Calculated properties

Crystal & Space group & Case & Functional & Remark & Result & experiment \\
\hline
SnRb2Br5Cl & No. 107 & - & r2SCAN + spin-orbit coupling & - & spin-orbit split-off energy 0.29 eV; hole-band spin splitting 0.00 meV; conduction band spin-splitting energy 0.00 meV; conduction-band spin-splitting constant α 0.05 eV Å & - \\
ordered Ga0.5Al0.5BAs2 & No. 1 & - & TPSSh & doubtful: it includes the strain energy of another functional's geometry & total energy with respect to the Amm2-ordered phase 17.88 meV atom⁻¹ & - \\
LiRhO2(10-14) deposited on SnO2(101) & - & - & r2SCAN+rVV10 with HSE06 band edges & - & valence band step from SnO2 to LiRhO2 1.47 eV; conduction band step from SnO2 to LiRhO2 2.00 eV & - \\
Cu2PtSc & No. 139 & - & DFT-r2SCAN & - & Drude plasma frequency calculated with r2SCAN 5.26 eV; r2SCAN square-wire resistivity ρ (w = 8 nm, T = 300 K) 17.6 uOhm cm; Ziman resistivity ρe-ph at T = 77 K (r²SCAN) 1.67 uOhm cm; Drude relaxation time at room temperature (r2SCAN) 17.6 fs; r2SCAN phonon-limited TCR at room temperature 0.361 % per K; r2SCAN electrical resistivity anisotropy ratio (max/min) 1.35 & - \\
InS & No. 160 & - & DFT-r2SCAN & - & energy above the hull (EAH) 98 meV atom⁻¹; cohesive energy of the solid 3.28 eV/atom; calculated density 5.04 g cm⁻³ & InS (orthorhombic, Pnnm): density 5.2 g/cm³ (298 K) \\
Pt6MgY & No. 123 & - & DFT-r2SCAN & - & zz component of the Y electric-field-gradient tensor in its principal axis system -0.39 ×10²¹ V/m²; asymmetry parameter of the electric field gradient at Y 0.00; zz component of the Mg electric-field-gradient tensor in its principal axis system -0.17 ×10²¹ V/m²; asymmetry parameter of the electric field gradient at Mg 0.00; magnitude of the Mg quadrupole coupling constant 0.838 MHz; max. NQR freq. (Mg) 0.251 MHz & - \\
GaAuCuPd & No. 47 & - & DFT-r2SCAN & - & density of states at the Fermi level with spin-orbit coupling 0.44 per eV per atom & - \\
UO2(H2AsO4)2·H2O & No. 15 & electrons & r2SCAN + spin-orbit coupling & The electrons are so heavy that they may hop rather than move in bands, which the calculation assumes & maximum power factor divided by relaxation time at room temperature 0.34 ×10¹⁰ W/(m K² s); maximum power factor divided by relaxation time at 600 K 0.20 ×10¹⁰ W/(m K² s); maximum power factor divided by relaxation time at 900 K 0.14 ×10¹⁰ W/(m K² s) & - \\